DFT results

Cs1 Se3 Sn1 (P-1); r²SCAN+rVV10; volume of the conventional unit cell 337.8 Å³; number of formula units Z 2
Hf1 O6 Pb2 Zr1 (Pmm2); DFT-PBEsol; conventional cell volume 142.8 Å³; number of formula units Z 1; volume per atom 14.28 Å³
BaTmF5 (C2/c); DFT-r2SCAN; conventional cell volume (Z = 4) 406.0 Å³
Bi1 Sb2 Sc1 Se2 Te4 (Pm); rVV10; unit cell volume 319.1 Å³; number of formula units Z 1; volume per atom 31.91 Å³
Zr3Sb (I-4); DFT-PBEsol; unit cell volume 718.1 Å³; number of atoms in the cell 32
LiCaN (Pnma); vdW-DF; volume of the unit cell 179.1 Å³; number of formula units Z 4; volume per atom 14.92 Å³
In1 Yb1 Zn1 (P6_3/mmc); DFT-r2SCAN; unit cell volume 136.0 Å³; number of atoms in the cell 6; volume per atom 22.67 Å³
Ba1 Br6 Tl1 Y1 (P-31c); r²SCAN+rVV10; volume of the unit cell (Z = 2) 695.2 Å³
Ba2 Bi1 O1 (I4/mcm); r²SCAN+rVV10; unit-cell volume 523.7 Å³; number of formula units Z 4; volume per atom 32.73 Å³
lithium iron fluorosulfate (LiFe(SO4)F) (P1); r²SCAN+U; unit-cell volume 713.0 Å³; number of formula units Z 8
Mo2 Nb2 Si10 Ta1 (Fmmm); r²SCAN+D3(BJ); unit cell volume 832.5 Å³; number of formula units Z 4
F3 O3 Rb3 W1 (R3); HISS; volume of the conventional unit cell (hexagonal axes) 575.6 Å³; number of formula units Z 3
As1 Be2 Ge2 P3 (C2); DFT-HSE06; volume of the unit cell 287.0 Å³; number of formula units Z 2; volume per atom 17.94 Å³
Ti5Te8 (C2/m); r²SCAN+rVV10; unit cell volume 668.7 Å³; number of atoms in the cell 26
Au3SbO4 (P-43n); MACE-MPA-0 (machine-learned potential); volume of the conventional unit cell 256.0 Å³; number of atoms in the cell 16; volume per atom 16.00 Å³
La1 O1 Sc1 Te2 (P4/nmm); MACE-MPA-0 (machine-learned potential); unit cell volume (Z = 2) 259.5 Å³